Simulation summary

formula  symmetry  theory  result
Sc3Au4Si2  No. 12  r²SCAN  resistivity times mean free path along worst axis 24.9 ×10⁻¹⁶ Ω m²
Ni6Zn5Ge  No. 71  r²SCAN  resistivity times mean free path along worst axis 16.4 ×10⁻¹⁶ Ω m²
Sc8C3P2  No. 12  r²SCAN  resistivity times mean free path along worst axis 58.7 ×10⁻¹⁶ Ω m²; spin polarisation of current 4 %
Cr3FeAl2  P4mm  r²SCAN  resistivity times mean free path along worst axis 41.4 ×10⁻¹⁶ Ω m²; spin polarisation of current -21 %
La6Sn2SbTe3  No. 12  r2SCAN+rVV10  resistivity times mean free path along worst axis 57.8 ×10⁻¹⁶ Ω m²
Ni5RuGa6  No. 65  r²SCAN  resistivity times mean free path along worst axis 13.9 ×10⁻¹⁶ Ω m²
Ni2Cu2Zn3  Cmmm  r²SCAN  resistivity times mean free path along worst axis 13.2 ×10⁻¹⁶ Ω m²
Rb8Au5Cl  No. 82  r²SCAN  resistivity times mean free path along worst axis 106 ×10⁻¹⁶ Ω m²
tetragonal SrCrO3  P4/mmm  r2SCAN+U  resistivity times mean free path along worst axis 219 ×10⁻¹⁶ Ω m²
La7GeBi2N2  No. 139  r2SCAN+rVV10  resistivity times mean free path along worst axis 75.6 ×10⁻¹⁶ Ω m²
ScRh4Al3  No. 123  r²SCAN  resistivity times mean free path along worst axis 21.3 ×10⁻¹⁶ Ω m²
HfZn2Al5  No. 12  r²SCAN  resistivity times mean free path along worst axis 16.2 ×10⁻¹⁶ Ω m²
Pd6PtGa2  No. 69  r²SCAN  resistivity times mean free path along worst axis 11.7 ×10⁻¹⁶ Ω m²
CaCu9Sn4  No. 140  r²SCAN  resistivity times mean free path along worst axis 35.7 ×10⁻¹⁶ Ω m²
Ba6Te3SI2  No. 12  r2SCAN+rVV10  resistivity times mean free path along worst axis 41.4 ×10⁻¹⁶ Ω m²
CaLa3Sn2  No. 72  r²SCAN  resistivity times mean free path along worst axis 120 ×10⁻¹⁶ Ω m²; spin polarisation of current 84 %